Simulation summary

HfTaMoRh [F-43m] | DFT (r2SCAN) | conventional cell volume 268.0 Å³ | number of atoms in the cell 16 | volume per atom 16.75 Å³
In5PaRh [P4/mmm] | DFT (r2SCAN) | unit cell volume (Z = 1) 161.5 Å³ | volume per atom 23.07 Å³
CFLaN2 [Cmcm] | hybrid DFT (HSE06) | volume of the unit cell (Z = 4) 265.0 Å³ | volume per atom 13.25 Å³
CrPt14Zr [P4/mmm] | DFT (r2SCAN) | unit cell volume (16 atoms) 247.2 Å³ | volume per atom 15.45 Å³
O6Sc2SnTi [Ibca] | r²SCAN+rVV10 | volume of the unit cell 995.2 Å³ | number of atoms in the cell 80
HfNiSc [Pnma] | DFT (r2SCAN) | cell volume V 221.7 Å³ | number of formula units Z 4
Sc6AlGaN2 [Fm-3m] | HISS+SOC | cell volume V 669.6 Å³ | number of formula units Z 4
Bi2In2Sr [P6_3/mmc] | r²SCAN+rVV10 | conventional cell volume (Z = 2) 355.4 Å³ | volume per atom 35.54 Å³
NbAu2 [P6/mmm] | DFT-PBE | volume of the unit cell 52.62 Å³ | number of formula units Z 1 | volume per atom 17.54 Å³
high quartz (silica) | WC | cell volume V (Z = 3) 123.5 Å³ | volume per atom 13.72 Å³
Se3Sn2Sr [Immm] | DFT-PBEsol | cell volume V (Z = 2) 332.5 Å³
AlGaO6W [P-42_1m] | DFT-PBE | volume of the conventional unit cell (18 atoms) 186.3 Å³